HSE06 predicts that ordered Mg0.25Zn0.75O (space group Cm, No. 8) has a formation enthalpy of -1.84 eV/atom.

r²SCAN predicts that Ca2ZnGeO5 (space group Pnma, No. 62) has a formation enthalpy of -2.42 eV/atom.